First-principles data

Q: What does HSE06 give for LaYGaGe (C2, #5)?
A: The electronic density of states near the Fermi level (within about 0.4 eV) is 0.569 states/eV per atom.

Task: estimate the GFN1-xTB (tight binding) result for Nb<sub>3</sub>Se<sub>4</sub> (P6<sub>3</sub>/m, #176).
Answer: electronic density of states near the Fermi level (within about 0.4 eV) 0.994 states/eV per atom

Q: What does vdW-DF3-opt2 give for YNiGa2 (Cmcm)?
A: The electronic density of states near the Fermi level (within about 0.4 eV) is 0.451 states/eV per atom.

Task: estimate the PBEsol result for substitutional In on the Ta site (InTa) (3-fold site) in Ta<sub>3</sub>AlC<sub>2</sub> (P6<sub>3</sub>/mmc, #194) (sublattice concentration 1/24).
Answer: electronic density of states near the Fermi level (within about 0.4 eV) 0.260 states/eV per atom